First-principles data

Q: What does r²SCAN give for Ti₄Co₅Si₂As₂ (space group Cmm2)?
A: The E_f is -0.67 eV/atom.